{"formula": "K₂Mo₂O₇", "sg": "P1̄, #2", "xc": "r²SCAN", "cell volume V [Å³]": 351.8, "number of atoms in the cell": 22, "volume per atom [Å³]": 15.99}
{"formula": "BaSrPtBr", "sg": "P2₁/m, #11", "xc": "HSEsol", "unit cell volume [Å³]": 252.5, "number of formula units Z": 2, "volume per atom [Å³]": 31.56}
{"formula": "LaAu₄Ag₂", "sg": "I4/mmm, #139", "xc": "r²SCAN", "cell volume [Å³]": 283.1, "number of atoms in the cell": 14}
{"formula": "Ga₆N₂P₃Sb", "sg": "Pm, #6", "xc": "GGA-PBEsol", "conventional cell volume (Z = 1) [Å³]": 214.4}
{"formula": "wurtzite ZnS", "sg": "P63mc", "xc": "SevenNet-l3i5 (machine-learned potential)", "cell volume V (4 atoms) [Å³]": 81.08}
{"formula": "Au2SiPSb", "sg": "Amm2", "xc": "SevenNet-0 (machine-learned potential)", "unit-cell volume [Å³]": 461.0, "number of atoms in the cell": 20, "volume per atom [Å³]": 23.05}
{"formula": "Ti3Zn2O", "sg": "P4132", "xc": "r²SCAN", "unit cell volume [Å³]": 315.4, "number of atoms in the cell": 24, "volume per atom [Å³]": 13.14}
{"formula": "Sr₂CuPbTe₄", "sg": "P2/m, #10", "xc": "GGA-PBEsol", "cell volume (8 atoms) [Å³]": 257.2, "volume per atom [Å³]": 32.15}
{"formula": "AgHgCdTe₃", "sg": "P1̄, #2", "xc": "r2SCAN+rVV10", "unit cell volume [Å³]": 360.1, "number of formula units Z": 2}
{"formula": "CuSe₂Br₆", "sg": "P1̄, #2", "xc": "r2SCAN+rVV10", "unit cell volume [Å³]": 262.5, "number of atoms in the cell": 9}
{"formula": "Na4ScPu3Se8", "sg": "R-3m", "xc": "r2SCAN+rVV10", "unit cell volume (hexagonal axes, Z = 3) [Å³]": 1222}
{"formula": "AgAlSiO₄", "sg": "I4̄, #82", "xc": "optB86b-vdW", "unit cell volume (14 atoms) [Å³]": 190.3}
{"formula": "Nb₂C", "sg": "P3̄m1, #164", "xc": "GGA-PBEsol", "unit-cell volume (3 atoms) [Å³]": 41.38, "volume per atom [Å³]": 13.79}
{"formula": "Ti₂Si", "sg": "I4/mcm, #140", "xc": "r²SCAN", "unit cell volume [Å³]": 185.4, "number of formula units Z": 4}
{"formula": "herzenbergite (SnS)", "xc": "r²SCAN", "unit cell volume (8 atoms) [Å³]": 204.9}
{"formula": "CsCrCl3", "sg": "P63/mmc", "xc": "CHGNet 0.3.0 (machine-learned potential)", "unit-cell volume (Z = 2) [Å³]": 290.9}
{"formula": "FeSbS₄", "sg": "P6̄m2, #187", "xc": "PBE+D3(BJ)", "cell volume [Å³]": 113.2, "number of atoms in the cell": 6}
{"formula": "sulvanite-type Cu₃TaTe₄", "xc": "r²SCAN", "unit-cell volume [Å³]": 211.7, "number of atoms in the cell": 8, "volume per atom [Å³]": 26.46}
{"formula": "In₂GaAlN₂P₂", "sg": "Amm2, #38", "xc": "HSE06", "unit cell volume [Å³]": 278.8, "number of formula units Z": 2, "volume per atom [Å³]": 17.43}
{"formula": "Li₂ZrCl₆", "sg": "R3̄, #148", "xc": "rVV10", "unit cell volume (hexagonal axes) [Å³]": 606.1, "number of formula units Z": 3}
{"formula": "SrCo2Ga5", "sg": "Immm", "xc": "r2SCAN+rVV10", "cell volume (Z = 2) [Å³]": 272.8}
{"formula": "Ca₂Ir₃Ge₅", "sg": "Ibam, #72", "xc": "r²SCAN", "volume of the unit cell (40 atoms) [Å³]": 723.6, "volume per atom [Å³]": 18.09}
{"formula": "NdAgTe₂", "sg": "P4̄2₁m, #113", "xc": "r2SCAN+rVV10", "conventional cell volume (8 atoms) [Å³]": 250.7, "volume per atom [Å³]": 31.34}
{"formula": "Na₃BiHg₂O₆", "sg": "C2/m, #12", "xc": "r²SCAN", "unit-cell volume [Å³]": 326.6, "number of atoms in the cell": 24}
{"formula": "Y₂S₃", "sg": "Pbcn, #60", "xc": "GGA-PBEsol", "volume of the conventional unit cell [Å³]": 472.9, "number of atoms in the cell": 20}
{"formula": "Fe₂AsI", "sg": "P4mm, #99", "xc": "PBE+D3(BJ)", "volume of the conventional unit cell (4 atoms) [Å³]": 77.86, "volume per atom [Å³]": 19.46}
{"formula": "Mg(OH)₂·H₂O", "sg": "Cc, #9", "xc": "r²SCAN", "volume of the conventional unit cell [Å³]": 220.5, "number of formula units Z": 4}
{"formula": "alpha-Na₃AlF₆", "xc": "BLYP", "cell volume V [Å³]": 249.4, "number of atoms in the cell": 20}
{"formula": "chalcopyrite CuBSe₂", "xc": "r²SCAN", "unit cell volume [Å³]": 270.5, "number of formula units Z": 4}
{"formula": "La3Ru8B6", "sg": "Fmmm", "xc": "r²SCAN", "cell volume [Å³]": 954.0, "number of atoms in the cell": 68}
{"formula": "ordered Hg₀.₄Cd₀.₆Te", "sg": "R3m, #160", "xc": "SOGGA", "conventional cell volume (hexagonal axes) [Å³]": 1019, "number of atoms in the cell": 30, "volume per atom [Å³]": 33.95}
{"formula": "Ni₂CuAl₅", "sg": "Pm, #6", "xc": "rSCAN", "volume of the unit cell [Å³]": 105.6, "number of formula units Z": 1}